{"formula": "AuCe2P3", "sg": "Pnma, no. 62", "xc": "DFT-r2SCAN", "ρλ figure of merit along the worst transport axis [×10⁻¹⁶ Ω m²]": 123, "transport spin polarization P_t [%]": -2}
{"formula": "ErCoC", "sg": "P42/mmc", "xc": "DFT-PBEsol", "E_form [eV/atom]": -0.4}
{"formula": "Au2MgBa2", "sg": "Ibam, no. 72", "xc": "DFT-r2SCAN", "volume per atom [Å³/atom]": 34}
{"formula": "AlZnIr2Y2", "sg": "Ibam, no. 72", "xc": "DFT-r2SCAN", "zz component of the Al electric-field-gradient tensor in its principal axis system [×10²¹ V/m²]": -1.25, "(V_xx − V_yy)/V_zz at the Al site": 0.77, "Al NQCC (absolute value) [MHz]": 4.43, "maximum aluminum nuclear quadrupole resonance (NQR) frequency [MHz]": 1.22}
{"formula": "G-phase Al16Ni7Ti6", "case": "(1 0 0) facet, outermost layer a half layer of Ni, subsurface Ti", "xc": "DFT-r2SCAN", "surface energy γ [J m⁻²]": 2.1}
{"formula": "Cu3Ca2O5", "sg": "Cmmm, no. 65", "xc": "Boltzmann equation in r2SCAN+U", "remark": "without scattering by spins", "lattice thermal conductivity anisotropy κ_max/κ_min at 300 K (r2SCAN+U, BTE)": 1.49, "smallest principal value of the lattice thermal conductivity tensor at 300 K from the Boltzmann transport equation with r²SCAN+U [W/mK]": 5.26, "average lattice thermal conductivity at 300 K (r2SCAN+U) [W/mK]": 6.30}
{"formula": "ordered GaSb0.25As0.75", "sg": "P-43m, no. 215", "case": "Sb on the Ga site (Sb(Ga))", "xc": "r2SCAN+rVV10 with HSE06 band edges", "remark": "further charges may be stable", "E(+1/+2) - E_VBM [eV]": 0.32, "E_CBM - E(+1/+2) [eV]": 0.51, "E(0/+1) - E_VBM [eV]": 0.59, "E_CBM - E(0/+1) [eV]": 0.23}
{"formula": "CoFeCaC2", "sg": "I-4m2, no. 119", "case": "(1 0 0) facet, film thickness 5.1 Å", "xc": "DFT-HSE06", "calculated E_gap [eV]": 0.0}
{"formula": "ScZrCoCu", "sg": "F-43m", "xc": "DFT-r2SCAN", "unscreened Drude plasma frequency ħω_p [eV]": 4.48, "position of the lowest plasmon resonance [eV]": 13.94, "quasi-static Q_LSPR (−ε_1/ε_2) at 633 nm": 0.23, "solar absorptivity of the opaque material [%]": 44, "visible light transmission (VLT) through a 10 nm film [%]": 36, "mean imaginary part of the interband dielectric function from 800 to 2500 nm": 26}
{"formula": "NbAu3Se4", "sg": "P-43m, no. 215", "xc": "TASK", "calculated E_g^dir [eV]": 1.677}
{"formula": "Si0.8La0.15Zr0.05O1.065N0.573 glass", "xc": "r2SCAN+rVV10", "remark": "a learned potential made the glass", "optical relative permittivity ε_opt": 3.30, "total static dielectric constant": 10.0}
{"formula": "Na2Ni(CN)4·3H2O", "sg": "P-1, no. 2", "xc": "r2SCAN+rVV10", "shear modulus [GPa]": 8.1, "Young's modulus [GPa]": 21.9, "Poisson's ratio σ": 0.35, "D_calc [g/cm3]": 1.90, "bulk modulus of elasticity [GPa]": 21.6, "universal anisotropy index A^U": 2.1}